First-principles data

trigonal PbNi2Br6 [P-31m] by optB88-vdW+U -> harmonic mean of the directional hole effective masses 3.102 m_e, largest single-site spin moment (m_max) 1.636 Bohr magnetons
monoclinic TlLiCd3O4 [Cm] by DFT (PBEsol) (remark: doubtful) -> harmonic mean of the directional hole effective masses 1.012 m_e
monoclinic CsKIn2O2 [Cm] by DFT (PBEsol) -> harmonic mean of the directional hole effective masses 1.123 m_e, Hill-averaged shear modulus G_H 13.52 GPa, VRH Young's modulus 34.01 GPa, polycrystalline Poisson's ratio ν (Hill average) 0.258, polycrystalline longitudinal elastic wave velocity v_l 2.933 km s⁻¹
monoclinic CH7N3O3 [P2_1/c] by DFT (LDA) (remark: doubtful) -> harmonic mean of the directional hole effective masses 1.771 m_e
monoclinic C10H8I2N2Ni [C2/c] by rVV10 (remark: doubtful) -> harmonic mean of the directional hole effective masses 4.680 m_e
rhombohedral NaAlS2 [R-3m], on the lattice of AgAlS2 by DFT (PBEsol) -> harmonic mean of the directional hole effective masses 0.752 m_e
monoclinic C24H28N2O4 [C2/c], at 1 GPa by r2SCAN+rVV10 -> harmonic mean of the directional hole effective masses 3.255 m_e
monoclinic Li2LuBiTe4 [P2/m] by SCAN -> harmonic mean of the directional hole effective masses 0.266 m_e